Calculated properties

Formula, Symmetry, Functional, Result
K4Ca4AsP3, Pmm2, hybrid DFT (HSE06), cell volume V 384.2 Å³; number of formula units Z 1
GdOs2, P63/mmc, DFT-PBEsol, unit cell volume 212.2 Å³; number of formula units Z 4; volume per atom 17.68 Å³
Cu3Al2, I4/mmm, DFT (r2SCAN), unit-cell volume (10 atoms) 125.5 Å³; volume per atom 12.55 Å³
WPt5, "P-62m, no. 189", SevenNet-0 (machine-learned potential), unit cell volume 94.26 Å³; number of atoms in the cell 6
Sr2Ag4TeS3, "Amm2, no. 38", BEEF-vdW, cell volume (20 atoms) 483.7 Å³
B19 MoRh, -, hybrid DFT (HSE06), cell volume V 56.88 Å³; number of formula units Z 2
Sr2SbNbO6, "Pmm2, no. 25", DFT-PBEsol, cell volume V 166.6 Å³; number of atoms in the cell 10
Mn2SnS4, "Cmmm, no. 65", DFT-PBEsol, unit-cell volume 262.8 Å³; number of formula units Z 2
Mg2HgCdS4, Pmn21, r2SCAN+rVV10, unit cell volume 381.6 Å³; number of atoms in the cell 16; volume per atom 23.85 Å³
W6IrRh, "Pm-3, no. 200", MACE-MPA-0 (machine-learned potential), unit cell volume 122.2 Å³; number of formula units Z 1; volume per atom 15.28 Å³
Sm3Ni6Sb5, "P-6, no. 174", DFT (r2SCAN), unit cell volume (56 atoms) 1119 Å³; volume per atom 19.99 Å³
B2 CoAl, Pm-3m, revPBE+D3, unit-cell volume (Z = 1) 22.06 Å³
chalcopyrite magnesium silicon arsenide, "I-42d, no. 122", DFT-PBEsol, cell volume V 374.1 Å³; number of formula units Z 4
HfTeS4, "C2/m, no. 12", HSE06+D3, conventional cell volume 286.6 Å³; number of formula units Z 2; volume per atom 23.88 Å³
K3ZnH5, "I4/mcm, no. 140", DFT-PBE, unit cell volume (36 atoms) 642.6 Å³; volume per atom 17.85 Å³
CaPdAl6, P4/mmm, AM05, cell volume 152.9 Å³; number of atoms in the cell 8